crystal & symmetry & case & theory & remark & result \\
\hline
R-3 Y6WO12(11-20) on top of Fm-3m K2O(111) & - & - & r²SCAN+rVV10 with HSE06 band edges & - & valence band discontinuity ΔE_v (positive if higher in Y6WO12) -1.68 eV; conduction band discontinuity ΔE_c (positive if higher in Y6WO12) -0.48 eV \\
Pna2_1 MgSiN2(010) on R-3c GaF3(01-12) & - & - & r²SCAN+rVV10 & - & W_sep 2.11 J m⁻²; shortest nearest-neighbor distance across the interface 1.73 Å; interfacial dipole -2.60 eV \\
Li4GaF7 & F-43m & - & DFT-r2SCAN & - & electric field gradient V_zz at Li 0.053 ×10²¹ V/m²; Li quadrupolar asymmetry parameter η_Q 0.00; modulus of the lithium nuclear quadrupole coupling e²Qq/h 0.051 MHz; frequency of the uppermost Li NQR line 0.025 MHz; electric field gradient V_zz at Ga 0.00 ×10²¹ V/m² \\
Hf4GeAs7 & Pm & - & DFT-r2SCAN & - & formation energy -0.82 eV/atom \\
Cu2CdSiS4 & I-42m & - & r²SCAN+SOC & - & intrinsic a-axis thermopower at 900 K -543 μV/K; Seebeck coefficient S_c of the undoped material at 900 K -568 μV/K \\
AuScTe2 & P-421m & - & r²SCAN+rVV10 & - & formation energy -0.86 eV/atom \\
La2Ga7Al & P-4m2 & - & DFT-r2SCAN & - & electric field gradient V_zz at La 2.98 ×10²¹ V/m²; La quadrupolar asymmetry parameter η_Q 0.18; modulus of the lanthanum nuclear quadrupole coupling e²Qq/h 14.9 MHz; frequency of the uppermost La NQR line 3.17 MHz; electric field gradient V_zz at Al -2.02 ×10²¹ V/m²; Al quadrupolar asymmetry parameter η_Q 0.00 \\
MgHf4SnC2 & P-6m2 & - & DFT-r2SCAN & - & imaginary part of the dielectric constant due to interband transitions at 0.5 eV 63; imaginary part of the dielectric constant due to interband transitions at 0.75 eV 43; imaginary part of the dielectric constant due to interband transitions at 1 eV 23; imaginary part of the dielectric constant due to interband transitions at 1.25 eV 21; imaginary part of the dielectric constant due to interband transitions at 1.5 eV 18; imaginary part of the dielectric constant due to interband transitions at 2 eV 16 \\
cubic Laves phase yttrium dialuminide & - & - & r²SCAN, harmonic & - & min ω_opt(Γ) (r2SCAN, < 0 if imaginary) 163 cm-1; highest optical phonon frequency at the Gamma point calculated with r2SCAN without LO/TO splitting 391 cm-1; ω_min at cell-doubling q-points (r2SCAN, negative if imaginary) 114 cm-1; frequency of the most unstable phonon mode from r2SCAN (negative, or 0 if all modes are stable) 0 cm-1; r²SCAN maximum phonon frequency ω_max 391 cm-1; mean phonon wavenumber at the r²SCAN level 209 cm-1 \\
LiAuH2 & R-3m & - & PBEsol+D3 & - & min. optical phonon freq. at Γ (imag. as negative) 267.2 cm-1 \\
CaLaBi6 & P4/mmm & - & r²SCAN+rVV10 & - & ε_1 at 633 nm -19; optical dielectric constant (imaginary part, 633 nm) 23 \\
InSiS3 & P-31m & +3% uniaxial strain along [1-100] & rev-vdW-DF2 & - & strain energy E_s 5.703 meV/atom; axial stress under uniaxial loading (tensile positive) 2.721 GPa \\
(100)-oriented TlBaVO4 surface & Pnma & top layer Tl, then 3 O (out of VO3), V (out of VO3) and Ba2O2 & DFT-r2SCAN & - & outward shift δz of outer Tl atoms with respect to mid-slab 0.70 Å \\
calcium neptunate & C2/m & - & DFT-r2SCAN & - & energy above the convex hull 21 meV/atom; atomization energy per atom 6.20 eV/atom; crystal density 7.42 g/cm3; formation enthalpy with spin-orbit coupling -3.270 eV/atom \\
Ba3LaZn4 & P4/mmm & - & DFT-r2SCAN & - & imaginary part of the dielectric constant due to interband transitions at 0.5 eV 68; imaginary part of the dielectric constant due to interband transitions at 0.75 eV 39; imaginary part of the dielectric constant due to interband transitions at 1 eV 25; imaginary part of the dielectric constant due to interband transitions at 1.25 eV 19; imaginary part of the dielectric constant due to interband transitions at 1.5 eV 15; imaginary part of the dielectric constant due to interband transitions at 2 eV 14 \\
KCuSbBr6 & C2 & - & r²SCAN+rVV10 shifted to the HSE06 gap & - & RI at 589 nm (vibration direction 39° from a) 1.94; refractive index along the b axis at 589 nm 2.19; n (λ = 589 nm, E at 44° to c) 2.21 \\
YScO2S & P4mm & electrons & HSE06+SOC & - & maximum PF/τ at 300 K 7.5 ×10¹⁰ W/(m K² s); maximum PF/τ at 600 K 23 ×10¹⁰ W/(m K² s); maximum PF/τ at 900 K 42 ×10¹⁰ W/(m K² s) \\
Ru4SiGe & P2_1/c & (2,2) superlattice & DFT-r2SCAN & - & formation energy -0.24 eV/atom \\
Rb2Zn3O4 & C2/c & - & DFT-r2SCAN & - & α_e 1.68; electron polaron stabilization energy 82 meV; electron polaron mass 0.41 m0; Frohlich coupling strength for holes 4.07; stabilisation energy of the hole polaron 203 meV; polaron-renormalised hole mass 5.2 m0 \\
LaPd3Se4 & Pm-3n & - & r²SCAN+rVV10 & - & formation energy -0.99 eV/atom \\
NdCoSi3 & I4mm & - & DFT-r2SCAN & - & Nd-projected mean phonon frequency 119 cm-1; Co-projected mean phonon frequency 239 cm-1; Si-projected mean phonon frequency 272 cm-1 \\
CuGaCl4 & Pna2_1 & - & r²SCAN shifted to the HSE06 gap & - & photon energy at which the direct absorption coefficient reaches 1 μm⁻¹ 3.94 eV; computed absorption onset energy minus bandgap 0.11 eV; photon energy at which the direct absorption coefficient reaches 10 μm⁻¹ 4.65 eV; direct absorption coefficient at 589 nm 0.00 per μm; maximum theoretical PV efficiency for a 0.5-micrometer-thick absorber (direct absorption only) 0.1 % \\
MgTaPd6 & P4/mmm & - & optB86b-vdW & - & V/N 15.2 Å³ per atom \\
(11-1)-oriented SrP2 surface & P2_1/c & top layer P, then P, Sr and P & DFT-r2SCAN & - & isotropic surface stress f (tensile positive) 0.7 N/m \\
K3Ce3TiSe8 & R-3m & - & r²SCAN+rVV10 & - & electric field gradient V_zz at K -1.54 ×10²¹ V/m²; K quadrupolar asymmetry parameter η_Q 0.26; modulus of the potassium nuclear quadrupole coupling e²Qq/h 2.24 MHz; frequency of the uppermost K NQR line 1.13 MHz; electric field gradient V_zz at Ti -0.36 ×10²¹ V/m²; Ti quadrupolar asymmetry parameter η_Q 0.00 \\
C14H6F8Si & C2/c & - & r²SCAN+rVV10 & - & hole effective mass at 6° from the normal to the bc plane 1.6 m0; hole effective mass at 6° from the c axis 14 m0 \\
hexagonal La2O3 & P-3m1 & Si on La's site next to Zr on La's site & DFT-HSE06 & the host may rearrange around Si_La–Zr_La(+3); shallow levels aren't counted & max. stable charge state 3 e \\
Ru2TaSn & I4/mmm & - & DFT-r2SCAN & - & formation energy -0.35 eV/atom \\
manganese selenite & Pnma & - & r²SCAN+U & - & energy above the convex hull 10 meV/atom; crystal density 4.87 g/cm3 \\
(100)-oriented barium zinc oxysulfide surface & Cmcm & top layer BaZnOS, then BaZnOS & DFT-r2SCAN & - & surface formation energy 0.80 J m⁻² \\
TiSeS & R3m & - & r²SCAN+rVV10 & - & electric field gradient V_zz at Ti -1.80 ×10²¹ V/m²; Ti quadrupolar asymmetry parameter η_Q 0.00; modulus of the titanium nuclear quadrupole coupling e²Qq/h 10.7 MHz; frequency of the uppermost Ti NQR line 2.30 MHz; electric field gradient V_zz at Se -7.04 ×10²¹ V/m²; Se quadrupolar asymmetry parameter η_Q 0.00 \\
NbMoS4 & R3m & - & r²SCAN+D3(BJ) & - & computed electronic band gap 0.00 eV \\